First-principles data

We ran r2SCAN+DMFT at 600 K with a fixed double counting on MnFeSi4 (Cmce) (double counting: fixed, bands: r2scan, kelvin: 600) and found that its resistivity's change with a tenth of the assumed scattering rate is 29 % and its paramagnet's electronic thermal conductivity at 600 K by DMFT is 2.6 W/(m K).